{"compound": "ZnGa₂S₄ (zinc thiogallate)", "space_group": "P4̄2m", "system": "fluorine on the sulfur site (F_S), at the chemical potential limit most favorable to the defect", "method": "r²SCAN with HSE06 band edges", "remark": "further charges may be stable", "formation energy with the Fermi level at midgap [eV]": 1.10}